formula & space group & theory & result \\
\hline
HgZnFe6C2 & Fm-3m, no. 225 & DFT-PBE & unit cell volume 450.2 Å³; number of atoms in the cell 40 \\
BeZr3Hf3Ge2 & P-62m, no. 189 & DFT-r2SCAN & volume of the conventional unit cell (9 atoms) 173.8 Å³; volume per atom 19.31 Å³ \\
AlIn2N3 & P3m1, no. 156 & AM05 & cell volume V (6 atoms) 82.65 Å³ \\
TlCoCl3 (thallium cobalt trichloride) & Pm-3m, no. 221 & r2SCAN+U & cell volume V (5 atoms) 117.6 Å³; volume per atom 23.52 Å³ \\
TlCu2Te2 & I4/mmm, no. 139 & DFT-PBE & volume of the unit cell (Z = 2) 254.9 Å³ \\
Al2FeSi & P6_3/mmc, no. 194 & DFT-r2SCAN & volume of the conventional unit cell (8 atoms) 105.0 Å³ \\
FeCoNi2 & Pmm2 & PET-OMat-S (machine-learned potential) & unit cell volume 87.90 Å³; number of atoms in the cell 8; volume per atom 10.99 Å³ \\
SnMnIn & P4/nmm, no. 129 & MACE-MPA-0 (machine-learned potential) & unit cell volume 130.0 Å³; number of formula units Z 2 \\